DFT results

Compound	Space group	System	Theory	Trapping energy [eV]	Level above valence band [eV]	Distortion energy [eV]	Hopping barrier [eV]
Bi(HSeO3)(SeO3)	Cc	self-trapped hole	r²SCAN+rVV10	0.88	2.39	1.51	0.56